Within DFT (r2SCAN), RbSiH3 (R3m) is found to have a total magnetic moment of 0.00 μB/formula unit.